Within r2SCAN+U shifted to the HSE06 gap, F7O5V4 (space group P1) is found to have a calculated absorption edge offset above Eg of 0.16 eV, an energy at which direct absorption first reaches 10 per micrometre of 3.34 eV, an absorption coefficient at 589 nm from direct transitions of 0.00 per μm and a theoretical maximum power conversion efficiency of a 0.5 μm thick solar cell from direct absorption of 6.8 %.
Within r2SCAN shifted to the HSE06 gap, Ag2GdS4Tb (space group Cmm2) (remark: 4f levels left out) is found to have a calculated absorption edge offset above Eg of 0.53 eV, an energy at which direct absorption first reaches 10 per micrometre of 3.21 eV, an absorption coefficient at 589 nm from direct transitions of 0.00 per μm and a theoretical maximum power conversion efficiency of a 0.5 μm thick solar cell from direct absorption of 6.2 %.
Within r2SCAN shifted to the HSE06 gap, BCuS2 (space group P21) is found to have a calculated absorption edge offset above Eg of 0.02 eV, an energy at which direct absorption first reaches 10 per micrometre of 2.18 eV, an absorption coefficient at 589 nm from direct transitions of 4.6 per μm and a theoretical maximum power conversion efficiency of a 0.5 μm thick solar cell from direct absorption of 22.4 %.
Within r2SCAN+U shifted to the HSE06 gap, NbNi5O24P6 (space group R3) is found to have a calculated absorption edge offset above Eg of 0.10 eV, an energy at which direct absorption first reaches 10 per micrometre of 1.23 eV, an absorption coefficient at 589 nm from direct transitions of 17 per μm and a theoretical maximum power conversion efficiency of a 0.5 μm thick solar cell from direct absorption of 30.3 %.
Within r2SCAN+rVV10 shifted to the HSE06 gap, BiOSe2Y (space group P4/nmm) is found to have a calculated absorption edge offset above Eg of 0.03 eV, an energy at which direct absorption first reaches 10 per micrometre of 1.42 eV and a theoretical maximum power conversion efficiency of a 0.5 μm thick solar cell from direct absorption of 30.3 %.
Within r2SCAN shifted to the HSE06 gap, GaPaS4 (space group I41/amd) is found to have a calculated absorption edge offset above Eg of 0.06 eV, an energy at which direct absorption first reaches 10 per micrometre of 2.21 eV, an absorption coefficient at 589 nm from direct transitions of 3.4 per μm and a theoretical maximum power conversion efficiency of a 0.5 μm thick solar cell from direct absorption of 24.3 %.
HgPdBr6 (space group C2/m) was studied in r2SCAN+rVV10 shifted to the HSE06 gap, where its calculated absorption edge offset above Eg equals 0.35 eV, its energy at which direct absorption first reaches 10 per micrometre equals 1.70 eV, its absorption coefficient at 589 nm from direct transitions equals 48 per μm and its theoretical maximum power conversion efficiency of a 0.5 μm thick solar cell from direct absorption equals 23.2 %.
Within r2SCAN+U+rVV10 shifted to the HSE06 gap, Br7Mn2Tl2 (space group P-1) is found to have a calculated absorption edge offset above Eg of 0.39 eV, an energy at which direct absorption first reaches 10 per micrometre of 0.95 eV and a theoretical maximum power conversion efficiency of a 0.5 μm thick solar cell from direct absorption of 10.0 %.
Within r2SCAN+rVV10 shifted to the HSE06 gap, Cl3Pm2 (space group C2/m) (remark: 4f levels left out) is found to have a calculated absorption edge offset above Eg of 0.09 eV, an energy at which direct absorption first reaches 10 per micrometre of 1.45 eV, an absorption coefficient at 589 nm from direct transitions of 32 per μm and a theoretical maximum power conversion efficiency of a 0.5 μm thick solar cell from direct absorption of 29.9 %.
Rb3InNp2S6 (space group C2/m) was studied in r2SCAN+rVV10 shifted to the HSE06 gap, where its calculated absorption edge offset above Eg equals 0.17 eV, its energy at which direct absorption first reaches 10 per micrometre equals 1.31 eV and its theoretical maximum power conversion efficiency of a 0.5 μm thick solar cell from direct absorption equals 26.4 %.
Within r2SCAN+rVV10 shifted to the HSE06 gap, Rb2Ca2BiAs (space group P4mm) is found to have a calculated absorption edge offset above Eg of 0.11 eV, an energy at which direct absorption first reaches 10 per micrometre of 2.52 eV, an absorption coefficient at 589 nm from direct transitions of 2.1 per μm and a theoretical maximum power conversion efficiency of a 0.5 μm thick solar cell from direct absorption of 24.8 %.
Within r2SCAN+U shifted to the HSE06 gap, Li3Mg2O6W (space group C2/m) is found to have a calculated absorption edge offset above Eg of 0.05 eV, an energy at which direct absorption first reaches 10 per micrometre of 4.53 eV, an absorption coefficient at 589 nm from direct transitions of 3.9 per μm and a theoretical maximum power conversion efficiency of a 0.5 μm thick solar cell from direct absorption of 12.1 %.
BiGaNi2Ti2 (space group I-42d) was studied in r2SCAN shifted to the HSE06 gap, where its calculated absorption edge offset above Eg equals 0.45 eV, its energy at which direct absorption first reaches 10 per micrometre equals 1.38 eV, its absorption coefficient at 589 nm from direct transitions equals 62 per μm and its theoretical maximum power conversion efficiency of a 0.5 μm thick solar cell from direct absorption equals 13.5 %.
PbFCl-type FNdSe was studied in r2SCAN shifted to the HSE06 gap (remark: 4f levels left out), where its calculated absorption edge offset above Eg equals 0.40 eV, its energy at which direct absorption first reaches 10 per micrometre equals 3.84 eV, its absorption coefficient at 589 nm from direct transitions equals 0.84 per μm and its theoretical maximum power conversion efficiency of a 0.5 μm thick solar cell from direct absorption equals 17.2 %.
Li2SrPuO6 (space group R-3) was studied in r2SCAN shifted to the HSE06 gap+SOC, where its calculated absorption edge offset above Eg equals 0.02 eV, its energy at which direct absorption first reaches 10 per micrometre equals 2.27 eV, its absorption coefficient at 589 nm from direct transitions equals 0.00 per μm and its theoretical maximum power conversion efficiency of a 0.5 μm thick solar cell from direct absorption equals 15.8 %.
Within r2SCAN shifted to the HSE06 gap, La5O12Os2 (space group C2/m) is found to have a calculated absorption edge offset above Eg of 0.43 eV, an energy at which direct absorption first reaches 10 per micrometre of 1.73 eV, an absorption coefficient at 589 nm from direct transitions of 0.62 per μm and a theoretical maximum power conversion efficiency of a 0.5 μm thick solar cell from direct absorption of 18.0 %.